compound; symmetry; system; functional; remark; result; observed
IrAuCu2; R3m; on the lattice of NiAuCu2; r²SCAN; -; lowest optical phonon at the zone centre (negative if imaginary) 63.00 cm⁻¹; -
Al4 Ga2 N5 P1; P3m1, trigonal; +1.5% biaxial strain parallel to (112̄0); r²SCAN; -; lowest optical phonon at the zone centre (negative if imaginary) 75.06 cm⁻¹; -
SrCaCl2; R-3m; -; PET-MAD-S 1.6 (machine-learned potential); doubtful: it relaxed to a cell whose proportions differ from the given one's by over 8%; lowest optical phonon at the zone centre (negative if imaginary) 39.67 cm⁻¹; -
NiMnCr₄Se₈ (nickel manganese chromium selenide); F4̄3m, cubic; -; GGA-PBEsol; doubtful; lowest optical phonon at the zone centre (negative if imaginary) 81.80 cm⁻¹; -
Ba-Sr-Pd-Ag compound BaSrPdAg; Amm2, orthorhombic; +1% biaxial strain parallel to (001); PET-OMat-S (machine-learned potential); -; lowest optical phonon at the zone centre (negative if imaginary) 59.98 cm⁻¹; -
Co₃Ga₂Ge (cobalt gallium germanide); Cmmm, orthorhombic; -; PET-OMat-S (machine-learned potential); -; lowest optical phonon at the zone centre (negative if imaginary) 99.13 cm⁻¹; -
Nb4AsP3; Pmm2; -3% biaxial strain in the (001) plane; PET-MAD-S 1.6 (machine-learned potential); -; lowest optical phonon at the zone centre (negative if imaginary) 81.07 cm⁻¹; -
lithium niobate-type magnesium titanate; -; +2% biaxial strain parallel to (101̄0); r²SCAN; -; "lowest optical phonon at the zone centre (negative if imaginary) 236.1 cm⁻¹; mean electronic relative permittivity 4.617; long-wavelength refractive index (mean over directions) 2.149"; unstrained MgTiO3 (geikielite (hexagonal), R-3): refractive index = 2.19 (mean index)
K₃RbBr₄ (potassium rubidium bromide); Cmmm, orthorhombic; -; PET-MAD-S 1.6+D3(BJ) (machine-learned potential); -; lowest optical phonon at the zone centre (negative if imaginary) 37.26 cm⁻¹; -
CaSnCl₄ (calcium tin chloride); C2/m, monoclinic; constrained to the CaSnBr₄ lattice; r2SCAN+rVV10; -; lowest optical phonon at the zone centre (negative if imaginary) -38.26 cm⁻¹; -
In2Ge2Te7; Fd-3m; -; SevenNet-0 (machine-learned potential); -; lowest optical phonon at the zone centre (negative if imaginary) -60.73 cm⁻¹; -
Al4 N1 P2 Sb1; P4̄m2, tetragonal; -1.6% biaxial strain parallel to (110); MACE-MPA-0 (machine-learned potential); -; lowest optical phonon at the zone centre (negative if imaginary) 66.68 cm⁻¹; -
YTlSnI₆ (yttrium thallium tin iodide); P312, trigonal; -; GGA-PBEsol; -; "lowest optical phonon at the zone centre (negative if imaginary) 10.21 cm⁻¹; mean electronic relative permittivity 5.486; long-wavelength refractive index (mean over directions) 2.342; birefringence (extraordinary less ordinary index) -0.139"; -
Fe-In-Al compound Fe₃InAl₂; P4/mmm, tetragonal; -; GGA-PBEsol; -; lowest optical phonon at the zone centre (negative if imaginary) 105.5 cm⁻¹; -
Hg2 S1 Se1; P4̄m2, tetragonal; constrained to the Cd₂SSe lattice; LDA; -; lowest optical phonon at the zone centre (negative if imaginary) 11.23 cm⁻¹; -
copper gallium diselenide (CuGaSe₂); P4̄m2, tetragonal; -; GGA-PBEsol; -; lowest optical phonon at the zone centre (negative if imaginary) 63.24 cm⁻¹; -
V-Mo-Cr compound V₂MoCr; Fm3̄m, cubic; under uniaxial strain of +1.5% in the [110] direction, other dimensions fixed; MACE-MPA-0 (machine-learned potential); -; lowest optical phonon at the zone centre (negative if imaginary) 233.4 cm⁻¹; -
YAlN₂ (yttrium aluminum nitride); P3m1, trigonal; -1.5% biaxial strain parallel to (101̄0); r²SCAN; -; "lowest optical phonon at the zone centre (negative if imaginary) 176.9 cm⁻¹; mean lattice thermal conductivity at 300 K 20.09 W/(m K); lattice thermal conductivity across the c axis at 300 K 21.46 W/(m K); lattice thermal conductivity along the c axis at 300 K 17.37 W/(m K); mean lattice thermal conductivity at 300 K with a single isotope of each element 20.10 W/(m K)"; -
S1 Se5 Sn3; R3, rhombohedral; -; r2SCAN+D3(BJ); -; lowest optical phonon at the zone centre (negative if imaginary) 64.17 cm⁻¹; -
TiNbGaC (titanium niobium gallium carbide); P3̄m1, trigonal; -; GGA-PBEsol; -; "lowest optical phonon at the zone centre (negative if imaginary) 86.92 cm⁻¹; resistivity from phonons at 300 K (in the basal plane) 22.30 μΩ cm; resistivity from phonons at 300 K (along c) 141.0 μΩ cm; electron-phonon coupling constant λ 0.262; electrons' mean free path at 300 K 8.684 nm"; -
Sr2SnO2SeS; Cm; +1% biaxial strain in the (100) plane, other dimensions held; GGA-PBEsol; -; "lowest optical phonon at the zone centre (negative if imaginary) 80.86 cm⁻¹; mean electronic relative permittivity 5.640; long-wavelength refractive index (mean over directions) 2.375"; -
CdHg2Zn2Te5; R3m; -; GGA-PBEsol; -; lowest optical phonon at the zone centre (negative if imaginary) 18.16 cm⁻¹; -
V-Mo-Al compound V₂MoAl; Ama2, orthorhombic; -; GGA-PBEsol; -; lowest optical phonon at the zone centre (negative if imaginary) 110.1 cm⁻¹; -
LaNi₂P₂ (lanthanum nickel phosphide); I4/mmm, tetragonal; constrained to the ZrNi₂P₂ lattice; MACE-MPA-0 (machine-learned potential); -; lowest optical phonon at the zone centre (negative if imaginary) 159.1 cm⁻¹; -